Computed values

Calculations on LiNa2Sb (space group F-43m) with HSE06 yield a mean electron effective mass of 0.26 m_e. In the lab, GaSe (hexagonal, P63/mmc) shows an electron mass of 1.6 m_e (along c). With r2SCAN+rVV10, we obtain for gamma-GaSe (space group R3m) a mean electron effective mass of 0.26 m_e. With r2SCAN, we obtain for KLiMnCl6 (space group P312) (remark: doubtful) a mean electron effective mass of 7.13 m_e. With PBEsol, we obtain for La2NaC3O9F (space group P-6m2) (remark: doubtful: two programs disagree under PBEsol) a mean electron effective mass of 2.50 m_e. Calculations on AlPSe3S (space group P1) with r2SCAN+rVV10 yield a mean electron effective mass of 0.66 m_e. With r2SCAN, we obtain for Ta2La3O2N5 (space group I4/mmm) a mean electron effective mass of 0.21 m_e. Calculations on BaKSb (space group F-43m) with TASK yield a mean electron effective mass of 1.32 m_e. With r2SCAN, we obtain for ordered Mg0.4Zn0.6Se (space group Imm2) a mean electron effective mass of 0.16 m_e. Calculations on MnP2O7 (space group P6_3/m) with r2SCAN+U yield a mean electron effective mass of 4.90 m_e. With r2SCAN, we obtain for Dy2O3 (space group R-3c) a mean electron effective mass of 0.48 m_e. Calculations on NaAg3HfS4 (space group P-43m) with AM05 yield a mean electron effective mass of 0.31 m_e. With r2SCAN+rVV10, we obtain for RbLi2Br3 (space group Immm) a mean electron effective mass of 0.37 m_e. Calculations on CuPd3O8 (space group C2/m) with r2SCAN+rVV10 yield a mean electron effective mass of 3.10 m_e. With r2SCAN, we obtain for CuFrO2 (space group Cmcm) a mean electron effective mass of 2.20 m_e. With r2SCAN, we obtain for AlGa4P3Sb2 (space group Cm) a mean electron effective mass of 0.24 m_e. With r2SCAN, we obtain for MoCa2BaN4 (space group Pbca) a mean electron effective mass of 1.80 m_e. Calculations on BiKCl4 (space group C2/c) with r2SCAN+rVV10 yield a mean electron effective mass of 9.40 m_e. Calculations on Hf4ZrS10 (space group C2/m) (+1.5% shear strain between [010] and [001]) with LDA (remark: doubtful) yield a mean electron effective mass of 0.58 m_e. Calculations on AuRb3Br6 (space group Immm) with r2SCAN+rVV10 yield a mean electron effective mass of 1.50 m_e. Calculations on YbRb2Br4 (space group I4/mmm) with r2SCAN+rVV10 yield a mean electron effective mass of 0.38 m_e. With r2SCAN+U+rVV10, we obtain for CrInCl4 (space group C2/c) a mean electron effective mass of 2.40 m_e. Calculations on NaMgF3 (space group Pnma) with r2SCAN yield a mean electron effective mass of 0.55 m_e. With r2SCAN, we obtain for VZnAgO4 (space group I-4) a mean electron effective mass of 1.49 m_e. With PBEsol, we obtain for a 2D form of Ge2Bi2Te5 a mean electron effective mass of 0.10 m_e.